DFT results

HSE06 run on AuS2Tl (P4/mbm) finished: unit-cell volume (8 atoms) = 206.8 Å³, volume per atom = 25.85 Å³
rev-vdW-DF2 run on selenium (Se) (C2/m) finished: unit-cell volume = 136.0 Å³, number of atoms in the cell = 6, volume per atom = 22.67 Å³